Computed values

| Compound | Space group | Functional | Remark | Magnetic moment per formula unit [μB] |
|---|---|---|---|---|
| tetragonal NbMoFeRu3ZnSn | P4/nmm | PBEsol | the magnetic order is undecided | 0.00 |